{"compound": "K3RbTl4S4", "space_group": "P3m1", "method": "BEEF-vdW", "unit cell volume [Å³]": 424.6, "number of formula units Z": 1, "volume per atom [Å³]": 35.38}
{"compound": "Nb3NiO8", "space_group": "Cm, No. 8", "method": "SevenNet-0 (machine-learned potential)", "unit cell volume [Å³]": 331.1, "number of formula units Z": 2}
{"compound": "CaPbSe2", "space_group": "P4/mmm", "method": "DFT (PBEsol)", "unit cell volume [Å³]": 108.2, "number of formula units Z": 1}
{"compound": "C18H16", "space_group": "P21/c, No. 14", "method": "r²SCAN+rVV10", "unit cell volume [Å³]": 619.5, "number of formula units Z": 2}
{"compound": "bcc Ta", "method": "MACE-MPA-0 (machine-learned potential)", "unit cell volume (2 atoms) [Å³]": 36.55}
{"compound": "HfSe2Cl2", "space_group": "P-1, No. 2", "method": "PET-OMAD-S+D3(BJ) (machine-learned potential)", "unit cell volume (Z = 2) [Å³]": 228.8}
{"compound": "La2RhPdB2N2", "space_group": "P-4m2", "method": "BLYP", "unit cell volume [Å³]": 120.4, "number of formula units Z": 1}
{"compound": "Cu2InScO4", "space_group": "P2/m, No. 10", "method": "DFT (LDA)", "unit cell volume [Å³]": 102.4, "number of formula units Z": 1}
{"compound": "CsSr4(BO3)3", "space_group": "Ama2", "method": "DFT (r2SCAN)", "unit cell volume (68 atoms) [Å³]": 943.2}
{"compound": "Zr2Fe2Co15", "space_group": "R-3m", "method": "DFT (r2SCAN)", "unit cell volume (hexagonal axes) [Å³]": 692.6, "number of formula units Z": 3}
{"compound": "CoAlGe", "space_group": "Pnma, No. 62", "method": "DFT (r2SCAN)", "unit cell volume (12 atoms) [Å³]": 170.5}
{"compound": "Al4PAs3", "space_group": "P3m1, No. 156", "method": "DFT (r2SCAN)", "unit cell volume [Å³]": 178.3, "number of atoms in the cell": 8}
{"compound": "Sc2Tl2SSe3", "space_group": "P3m1", "method": "DFT (r2SCAN)", "unit cell volume [Å³]": 202.8, "number of formula units Z": 1, "volume per atom [Å³]": 25.35}
{"compound": "C9H12ClCuN5O6", "space_group": "P-1, No. 2", "method": "r²SCAN+rVV10", "unit cell volume (68 atoms) [Å³]": 673.9}
{"compound": "Ti5Ir3", "space_group": "Im-3m, No. 229", "method": "WC", "unit cell volume [Å³]": 236.0, "number of formula units Z": 2}
{"compound": "Nd5Sb3", "space_group": "P63/mcm", "method": "DFT (PBE)", "unit cell volume [Å³]": 492.8, "number of atoms in the cell": 16}
{"compound": "KVN2", "space_group": "I41/amd, No. 141", "method": "hybrid DFT (HSE06)", "unit cell volume (16 atoms) [Å³]": 273.2}
{"compound": "Ca2NiPdO6", "space_group": "R3", "method": "DFT (r2SCAN)", "unit cell volume (hexagonal axes) [Å³]": 357.3, "number of atoms in the cell": 30, "volume per atom [Å³]": 11.91}
{"compound": "Ba2Fe2O5", "space_group": "P21, No. 4", "method": "DFT (r2SCAN)", "unit cell volume [Å³]": 289.6, "number of atoms in the cell": 18, "volume per atom [Å³]": 16.09}
{"compound": "SbBP2", "space_group": "P3m1, No. 156", "method": "DFT (r2SCAN)", "unit cell volume (4 atoms) [Å³]": 72.72}
{"compound": "B4NP2As", "space_group": "Pmm2, No. 25", "method": "DFT (LDA)", "unit cell volume [Å³]": 82.26, "number of atoms in the cell": 8, "volume per atom [Å³]": 10.28}
{"compound": "Nb3V2Ge", "space_group": "Cmmm, No. 65", "method": "DFT (r2SCAN)", "unit cell volume (Z = 2) [Å³]": 190.8}
{"compound": "HfTiNi6", "space_group": "Cmmm, No. 65", "method": "r²SCAN+rVV10", "unit cell volume [Å³]": 191.3, "number of formula units Z": 2}
{"compound": "SrCeN2", "space_group": "R-3m, No. 166", "method": "DFT (r2SCAN)", "unit cell volume (hexagonal axes, 12 atoms) [Å³]": 205.7}